Simulation summary

tetragonal GeO2(100)/hexagonal MoSe2(0001) heterojunction
functional: r²SCAN+rVV10 with HSE06 band edges
ΔE_v (GeO2 relative to MoSe2): -3.78 eV
ΔE_c (GeO2 relative to MoSe2): -1.43 eV

monoclinic yttrium calcium oxoborate (Ca4YO(BO3)3) (Cm), free carriers (electrons)
functional: HSE06 with spin–orbit coupling
peak thermoelectric power factor per relaxation time at 300 K: 3.2 ×10¹⁰ W/(m K² s)
peak thermoelectric power factor per relaxation time at 600 K: 9.2 ×10¹⁰ W/(m K² s)
peak thermoelectric power factor per relaxation time at 900 K: 16 ×10¹⁰ W/(m K² s)

monoclinic BaTeF6 (C2/m)
functional: r2SCAN meta-GGA
electric field gradient (EFG) V_zz at barium nuclei: -0.066 ×10²¹ V/m²
Ba-site field-gradient asymmetry parameter: 1
abs(C_Q) for Ba: 0.378 MHz
highest zero-field quadrupole resonance frequency of the Ba nuclei: 0.218 MHz
electric field gradient (EFG) V_zz at tellurium nuclei: 0.031 ×10²¹ V/m²
Te-site field-gradient asymmetry parameter: 0.54

CoNi3Cu3 (R3m), (11-20) surface, 4.9 Å film
functional: DFT (PBEsol)
DOS within ~0.2 eV of E_F: 1.240 states/eV per atom
spin polarisation near the Fermi level: -71.70 %
largest atomic spin magnetic moment: 1.884 Bohr magnetons

α-Zn2BaAs2 (Pnma), point defect Li_Zn, 4c site at fractional coordinates (0.1, 0.25, 0.05), growth optimized for forming this defect
functional: r²SCAN with HSE06 band edges
formation energy (charge 0, Fermi level at VBM): 0.04 eV
formation energy (charge -1, Fermi level at VBM): 0.05 eV

triclinic C20H16Cu2N4O21V8 (P-1)
functional: r²SCAN+rVV10
mean Bader charge on nitrogen atoms: -1.31 e
mean Bader charge on hydrogen atoms: 0.12 e
mean Bader charge on copper atoms: 1.22 e
mean Bader charge on vanadium atoms: 2.24 e
mean Bader charge on carbon atoms: 0.21 e
mean Bader charge on oxygen atoms: -1.01 e

Pb2Zn2S3Te (R3m), on the lattice of Cd2Zn2S3Te
functional: r2SCAN meta-GGA
frequency of the lowest Γ-point optical mode (negative values denote imaginary frequencies): -50.73 1/cm

orthorhombic SnBa4SbO (Cmcm)
functional: r²SCAN+rVV10
saturation magnetization: 0.038 T
DOS spin polarization at E_F: -40 %

triclinic C9H9Br3 (P-1)
functional: r²SCAN+rVV10 shifted to the HSE06 gap
energy at which direct absorption first reaches 1 per micrometre: 4.82 eV
calculated absorption edge offset above E_g: 0.57 eV
energy at which direct absorption first reaches 10 per micrometre: 5.03 eV
direct-transition absorption coefficient α(589 nm): 0.00 per μm
η_max of an ideal 0.5 μm thick solar cell (direct transitions only): 0.0 %

monoclinic Al4As2Se3 (P2_1)
functional: r²SCAN+rVV10
average volume per atom: 24 Å3/atom

B2 HgLa
functional: r2SCAN meta-GGA
average self-force constant of La: 54 N/m
average self-force constant of Hg: 33 N/m

monoclinic TiK2Si6O15 (Cc)
functional: r2SCAN meta-GGA
shortest Si–O distance: 1.58 Å
shortest Ti–O distance: 1.93 Å
shortest K–O distance: 2.72 Å

Cr2Ga0.25Ge0.75C (P6_3/mmc), random solid solution
functional: r2SCAN meta-GGA
avg. NN spacing (Cr–Ga): 2.66 Å
avg. NN spacing (Cr–Ge): 2.65 Å
mean nearest-neighbour Ga–Ga distance: 2.96 Å
avg. NN spacing (Ga–Ge): 2.99 Å
mean nearest-neighbour Ge–Ge distance: 3.02 Å

cubic perovskite YbCsF3 (Pm-3m), hole-type charge carriers
functional: HSE06 with spin–orbit coupling
remark: The holes are so heavy that they may hop rather than move in bands, which the calculation assumes
Seebeck coefficient S at T = 600 K and doping concentration 1e+18 cm⁻³: 899 μV K⁻¹
Seebeck coefficient S at T = 600 K and doping concentration 1e+19 cm⁻³: 704 μV K⁻¹
Seebeck coefficient S at T = 600 K and doping concentration 1e+20 cm⁻³: 505 μV K⁻¹
Seebeck coefficient S at T = 600 K and doping concentration 1e+21 cm⁻³: 307 μV K⁻¹

monoclinic Sn5Al2Sr5 (C2/m)
functional: r2SCAN meta-GGA
mean Bader atomic volume of strontium: 21.7 Å^3
mean Bader atomic volume of aluminum: 21.4 Å^3
mean Bader atomic volume of tin: 47.3 Å^3

Sc3CoGa2 (P4/mmm)
functional: r2SCAN meta-GGA
formation energy from the elements: -0.6 eV/atom